{"compound": "tetragonal Hf2TiNi2", "space_group": "P4/mbm", "method": "DFT-r2SCAN", "average Bader volume per Hf atom [Å^3]": 14.9, "average Bader volume per Ti atom [Å^3]": 14.2, "average Bader volume per Ni atom [Å^3]": 18.7}
{"compound": "F-43m CdS(110) covered by P42/mnm Ti2N(111)", "method": "r²SCAN+rVV10", "shortest interatomic distance across the interface [angstrom]": 2.36, "interfacial dipole shift [eV]": -0.114}
{"compound": "tetragonal silver antimony ditelluride", "space_group": "P4/mmm", "method": "r²SCAN+rVV10", "magnetization M [μB per atom]": 0.00}
{"compound": "tetragonal ScVAu4", "space_group": "P4/mmm", "method": "DFT-PBEsol", "atomic volume [Å³/atom]": 16.8}
{"compound": "NiAu4Cu5", "space_group": "P4/mmm", "system": "(110) surface, 6.2 Å film", "method": "DFT-PBEsol", "WF [eV]": 5.05}
{"compound": "cubic NiInSb", "space_group": "F-43m", "method": "DFT-r2SCAN", "imaginary part of the dielectric constant due to interband transitions at 3 eV": 14, "imaginary part of the dielectric constant due to interband transitions at 5 eV": 6.6}
{"compound": "monoclinic Y6Bi2SbTe3", "space_group": "C2/m", "method": "r²SCAN+rVV10", "theoretical fundamental gap including spin–orbit effects [eV]": 0.00}
{"compound": "HfIr3B4", "space_group": "P63/m", "system": "holes", "method": "r²SCAN with spin–orbit coupling", "remark": "The undoped crystal's own electrons and holes change the coefficient by 10 μV/K or more up to 10²¹ per cm³ at 300 K, up to 10²¹ at 600 K and up to 10²¹ at 900 K, and the second set's often at heavier doping and lower temperature too. Those values, of which some even have their sign reversed, hang on the overlap, and on giving electrons and holes the same relaxation time. r2SCAN can close a real gap. HSE06 gives these bands no gap", "largest ratio of power factor to scattering time at room temperature [×10¹⁰ W/(m K² s)]": 0.0019, "largest ratio of power factor to scattering time at 600 K [×10¹⁰ W/(m K² s)]": 0.035, "largest ratio of power factor to scattering time at 900 K [×10¹⁰ W/(m K² s)]": 6.3e-06}
{"compound": "orthorhombic Zn2PN3", "space_group": "Cmc21", "method": "PBE0", "formation energy per atom [eV/atom]": -0.48}
{"compound": "tetragonal Sc3TaIr4", "space_group": "I4/mmm", "method": "DFT-r2SCAN", "Re(ε) at 633 nm": -1.7, "optical dielectric constant (imaginary part, 633 nm)": 15}
{"compound": "LaIrGe3", "space_group": "I4mm", "method": "r²SCAN with spin–orbit coupling", "remark": "The undoped crystal's own electrons and holes change the coefficient by 10 μV/K or more up to 10²¹ per cm³ at 300 K, up to 10²¹ at 600 K and up to 10²¹ at 900 K, and the second set's often at heavier doping and lower temperature too. Those values hang on the overlap, and on giving electrons and holes the same relaxation time. HSE06 gives these bands no gap", "thermopower of the undoped material at room temperature assuming DOS-proportional scattering [μV/K]": 3, "thermopower of the undoped material at 600 K assuming DOS-proportional scattering [μV/K]": 6, "thermopower of the undoped material at 900 K assuming DOS-proportional scattering [μV/K]": 8}
{"compound": "orthorhombic Ba3Zn9Ga2", "space_group": "Immm", "method": "DFT-r2SCAN", "plasma frequency [eV]": 3.35, "RMS Fermi velocity [×10⁵ m/s]": 4.05, "ρλ [×10⁻¹⁶ Ω m²]": 20.4, "ħω_p,min [eV]": 2.13, "maximum plasma frequency [eV]": 3.93, "resistivity scaling figure of merit ρλ for the best axis [×10⁻¹⁶ Ω m²]": 15.3}
{"compound": "monoclinic NaAg2OsCl8", "space_group": "P2/m", "system": "189Os Mössbauer spectroscopy", "method": "r²SCAN+rVV10", "Os isomer shift relative to a ¹⁸⁹Ir source [mm/s]": 0.66}
{"compound": "P63/mmc Zr(0001) on P42/mnm MgSb2O6(001), fit 3", "method": "r²SCAN+rVV10 with HSE06 band edges", "remark": "this method failed a lab check: a barrier's change between two metals on one substrate", "n-type Schottky barrier [eV]": 0.0772, "p-type Schottky barrier [eV]": 3.20}
{"compound": "orthorhombic terbium sesquisulfide", "space_group": "Pnma", "system": "Tb vacancy defect (Vac_Tb), Wyckoff 4c, x = 0.19, y = 0.25, z = 0.5, in the chemical potential limit that most favors the defect", "method": "r²SCAN with HSE06 band edges", "remark": "further charges may be stable", "E_f(q = +1, E_F = E_VBM) [eV]": 1.38, "E_f(q = -1, E_F = E_VBM) [eV]": 3.17, "E_f(q = -3, E_F = E_VBM) [eV]": 4.77}
{"compound": "orthorhombic LaRhGa", "space_group": "Pnma", "method": "DFT-r2SCAN", "Re(ε) at 633 nm": 7.2, "optical dielectric constant (imaginary part, 633 nm)": 21}
{"compound": "AuRhO2", "space_group": "R-3m", "system": "+1.8% shear strain between [1-100] and [0001]", "method": "SCAN0", "photon energy at which the absorption coefficient reaches 10 μm⁻¹ [eV]": 3.464, "reflectance (589 nm) [%]": 25.86, "RI at 589 nm": 3.070, "k (589 nm)": 0.000, "RI at 193 nm": 2.356, "k (193 nm)": 2.266}
{"compound": "a-CaO-Al2O3-SiO2 (27.2 mol% SiO2 and 23.5 mol% Al2O3, balance CaO)", "method": "r²SCAN+rVV10", "remark": "a learned potential made the glass; this method failed its lab check; its conductivities tend to be low", "thermal conductivity (Allen-Feldman, 600 K) [W/(m K)]": 1.10}
{"compound": "monoclinic calcium closo-dodecaborate", "space_group": "C2/c", "method": "DFT-r2SCAN", "ω_LO,max [cm⁻¹]": 2650}
{"compound": "ScSb3S6", "space_group": "P21/m", "method": "HSE06 with spin–orbit coupling", "undoped Seebeck coefficient along the best-conducting direction at 900 K [μV/K]": 32, "Seebeck coeff. (intrinsic, 2nd most conductive direction, 900 K) [μV/K]": -568, "intrinsic S at T = 900 K along the principal axis with the smallest σ [μV/K]": 282}
{"compound": "Pd5In2Sb", "space_group": "I4/mmm", "method": "DFT-r2SCAN", "n(Sb 5s) per atom summed over filled states": 1.6, "band center ε_5s − E_F of occupied Sb states [eV]": -9.82, "n(Sb 5p) per atom summed over filled states": 3.2, "band center ε_5p − E_F of occupied Sb states [eV]": -4.24}
{"compound": "Ca3Pd8Cu", "space_group": "R3m", "method": "DFT-r2SCAN", "Re(ε) at 633 nm": -7.2, "optical dielectric constant (imaginary part, 633 nm)": 15}
{"compound": "trigonal Rb2Hg7", "space_group": "P-3m1", "method": "DFT-r2SCAN", "resistivity temperature coefficient α at room temperature [% per K]": 0.33, "volume resistivity at 77 K [micro-ohm cm]": 18, "electrical resistivity ρ at room temperature of a 8 nm wire oriented along the most favourable of the three axes [micro-ohm cm]": 99, "current-weighted average electron MFP ⟨ℓ⟩ at room temperature [nm]": 4.3, "τ_Drude (300 K) [fs]": 5.4, "Wiedemann–Franz estimate of κ_e at room temperature [W/(m K)]": 10}
{"compound": "orthorhombic germanium(II) sulfide", "space_group": "Cmcm", "lab value": "GeS (amorphous): density 3.31 g/cm³ (freshly precipitated powder)", "method": "optB86b-vdW", "crystal density [g/cm³]": 3.59, "formation energy ΔE_cp relative to the most competing phases [meV per atom]": 93}